According to r2SCAN+rVV10, Rb2(NH2)Cl (Pmc21) has a formation energy of -1.03 eV per atom.

According to r2SCAN, Ge3SiO8 (P3221) has a formation energy of -2.07 eV per atom.

At the MS2 level, tetragonal LaCo2BGe (#107) (remark: doubtful: it includes the strain energy of another functional's geometry) shows a formation energy of -0.44 eV per atom.

According to HSE06, rhombohedral ordered Hf2CTe0.5Se0.5 (#160) (m/n superlattice, m = 1, n = 1) has a formation energy of -1.12 eV per atom.

At the r2SCAN level, Li2ScIrO6 (P21/c) shows a formation energy of -1.87 eV per atom.

According to r2SCAN+U, monoclinic MnInF5 (#15) has a formation energy of -2.84 eV per atom.

According to LDA, Cs2Cd3Zr2S8 (P-1) (remark: doubtful: it includes the strain energy of another functional's geometry) has a formation energy of -1.14 eV per atom.

According to r2SCAN, tetragonal MgPt5P (#123) has a formation energy of -0.64 eV per atom.

According to r2SCAN, Pd9Sn2Te (P4/mmm) has a formation energy of -0.38 eV per atom.

According to r2SCAN+D3, orthorhombic BaCoF4 (#36) has a formation energy of -3.24 eV per atom.

At the r2SCAN level, orthorhombic Pt3Cu2Al (#65) shows a formation energy of -0.57 eV per atom.

At the RPA@r2SCAN level, tetragonal LaAu2Ge2 (#139) shows a formation energy of -0.57 eV per atom.

According to r2SCAN+rVV10, monoclinic BiInSe2 (#5) has a formation energy of -0.41 eV per atom.

According to r2SCAN, orthorhombic Cs2CeO3 (#36) has a formation energy of -2.52 eV per atom.

At the HSEsol level, hexagonal terbium indate (#185) shows a formation energy of -2.75 eV per atom.

According to r2SCAN, CaRhO3 (C2/m) has a formation energy of -1.79 eV per atom.

At the PBEsol level, orthorhombic SnPbSb2O4Cl2 (#38) shows a formation energy of -1.36 eV per atom.

At the r2SCAN+U level, monoclinic Na2VO2F (#12) shows a formation energy of -2.54 eV per atom.

At the rev-vdW-DF2 level, Pt2AuCu (P4mm) shows a formation energy of -0.04 eV per atom.

At the r2SCAN level, monoclinic HfTaPt4 (#12) shows a formation energy of -0.98 eV per atom.

According to PET-OMat-S (machine-learned potential), a freestanding sheet of NbMoTe4 has a formation energy of -0.36 eV per atom.

According to SevenNet-0 (machine-learned potential), hexagonal indium(I) selenide (#194) has a formation energy of -0.29 eV per atom.

According to revPBE+D3, monoclinic Ba2ZnV2O8 (#14) has a formation energy of -2.52 eV per atom.

At the r2SCAN+rVV10 level, tetragonal Ra3Sc2S6 (#139) shows a formation energy of -2.30 eV per atom.